DFT results

According to DFT (PBE), Ni7FeCo6 in P4/mmm has a unit cell volume (14 atoms) of 156.1 Å³.
At the r2SCAN+rVV10 level, 2H-MoTe2 shows a conventional cell volume of 154.1 Å³ and a number of formula units Z of 2.
At the r2SCAN meta-GGA level, ScTaS2 in P-6m2 shows a cell volume V (4 atoms) of 79.91 Å³.
At the SevenNet-0 (machine-learned potential) level, Al2In3Sb5 in Imm2 shows a conventional cell volume of 678.7 Å³, a number of formula units Z of 2 and a volume per atom of 33.94 Å³.
According to r2SCAN+rVV10, PdTa2Se5 in Cmcm has a unit cell volume of 737.3 Å³ and a number of formula units Z of 4.
According to r2SCAN+rVV10, MoMnSb2 in P3m1 has a unit cell volume of 1818 Å³ and a number of formula units Z of 20.
At the WC level, PtHf in P4/nmm shows a volume of the conventional unit cell of 73.53 Å³, a number of formula units Z of 2 and a volume per atom of 18.38 Å³.
According to MS-B86bl, Cu3NiAl8 in Pm-3m has a unit cell volume (12 atoms) of 188.5 Å³.
According to r2SCAN meta-GGA, CdLi2Te2 in P2_1/m has a volume of the unit cell (10 atoms) of 275.3 Å³ and a volume per atom of 27.53 Å³.
According to r2SCAN meta-GGA, theta-TaN in P-6m2 has a volume of the conventional unit cell of 21.63 Å³ and a number of atoms in the cell of 2.
According to r2SCAN meta-GGA, K3IrO5 in C2/m has a conventional cell volume (36 atoms) of 615.6 Å³.
According to r2SCAN meta-GGA, Gd3Si2O8Br in Ima2 has a unit cell volume of 793.5 Å³, a number of atoms in the cell of 56 and a volume per atom of 14.17 Å³.
According to DFT (PBEsol), Al4YSr in F-43m has a unit cell volume (Z = 4) of 508.2 Å³ and a volume per atom of 21.17 Å³.
At the r2SCAN meta-GGA level, ScTlGe in F-43m shows a unit cell volume of 303.0 Å³ and a number of atoms in the cell of 12.
According to TM, Pb3ZnIr4Ca2 in P-4m2 has a cell volume of 210.9 Å³ and a number of atoms in the cell of 10.
At the r2SCAN meta-GGA level, YMg2Ga2 in P4/mmm shows a unit-cell volume (5 atoms) of 106.5 Å³.
According to r2SCAN+rVV10, Bi2CaXeO4 in P4/mmm has a cell volume V (8 atoms) of 167.4 Å³.
According to DFT (PBEsol), Ti3ZrN4 in P4/mmm has a cell volume V of 80.38 Å³ and a number of formula units Z of 1.
According to r2SCAN meta-GGA, K3TlO3 in P21/c has a volume of the conventional unit cell (Z = 4) of 553.3 Å³.
According to SevenNet-0+D3(BJ) (machine-learned potential), C18H14N2O2Se2 in P2_1/c has a unit cell volume of 727.4 Å³, a number of formula units Z of 2 and a volume per atom of 9.571 Å³.
According to DFT-LDA, NiRhLaCa in Amm2 has a cell volume (8 atoms) of 166.8 Å³.
According to r2SCAN meta-GGA, Ir2ThB2C in I4/mmm has a conventional cell volume (12 atoms) of 155.4 Å³.
According to DFT (PBEsol), Nb3Ba5O13 in P6_3/m has a volume of the unit cell of 787.1 Å³, a number of atoms in the cell of 42 and a volume per atom of 18.74 Å³.
At the PBE+U level, Mn4CrO8 in C2/m shows a cell volume (26 atoms) of 315.9 Å³.
At the HSEsol level, LiP3H2 in Cc shows a unit cell volume (Z = 12) of 1181 Å³.
According to MS2, CdInYLa in F-43m has a unit cell volume of 446.7 Å³, a number of atoms in the cell of 16 and a volume per atom of 27.92 Å³.
At the r2SCAN meta-GGA level, Pd2AgO4 in C2/m shows a cell volume (Z = 2) of 190.7 Å³ and a volume per atom of 13.62 Å³.
At the r2SCAN meta-GGA level, alpha-SrSi2 shows a unit cell volume of 279.7 Å³ and a number of formula units Z of 4.
According to HSE06+D3, GeI3 in R-3 has a volume of the conventional unit cell (hexagonal axes, 24 atoms) of 1118 Å³.
According to HSE03, Hg3Sn2Se4Te in R3m has a cell volume (hexagonal axes, 30 atoms) of 775.4 Å³ and a volume per atom of 25.85 Å³.
At the r2SCAN meta-GGA level, ordered SnS0.5Te0.5 in P4/mmm shows a unit-cell volume (4 atoms) of 115.0 Å³.
According to SevenNet-l3i5 (machine-learned potential), Tl4Cr2F2ICl5 in C2/m has a conventional cell volume of 765.8 Å³ and a number of formula units Z of 2.